Computed values

We ran r2SCAN+U on FeRb3F6 in Fm-3m, No. 225 and found that its cell volume V (40 atoms) is 752.4 Å³.

When GaIn3N4 in P-43m, No. 215 is calculated with PBE, the unit-cell volume (8 atoms) is 119.4 Å³.

We ran r2SCAN on AgPbMgF5 in P-1 and found that its volume of the unit cell is 424.3 Å³ and its number of atoms in the cell is 32.

We ran r2SCAN on PtRuSc2 in Fm-3m, No. 225 and found that its conventional cell volume is 270.1 Å³ and its number of atoms in the cell is 16.

We ran PBE on AlInAsN in Pmm2, No. 25 and found that its volume of the unit cell (Z = 1) is 75.40 Å³.

We ran HSE06 on Ag6TeSe6 in R-3m, No. 166 and found that its unit cell volume (hexagonal axes) is 945.0 Å³ and its number of formula units Z is 3.

When NbTa5 in R-3m, No. 166 is calculated with OFR2, the cell volume V (hexagonal axes) is 329.6 Å³ and the number of formula units Z is 3.

When TlNa2As in P21/m, No. 11 is calculated with r2SCAN, the unit cell volume (Z = 2) is 207.4 Å³ and the volume per atom is 25.93 Å³.

When PaBa2Tl3S6 in C2/m, No. 12 is calculated with r2SCAN+rVV10, the unit cell volume is 720.0 Å³ and the number of formula units Z is 2.

When Ti5TaC3 in P31m, No. 157 is calculated with GFN1-xTB (tight binding), the unit-cell volume (Z = 1) is 106.1 Å³.

When TiSnBa2O6 in Fm-3m, No. 225 is calculated with rigid-ion Morse (force field), the unit cell volume is 536.0 Å³ and the number of formula units Z is 4.

When GaTlSeTe in Cm, No. 8 is calculated with LDA, the unit cell volume (Z = 2) is 210.0 Å³.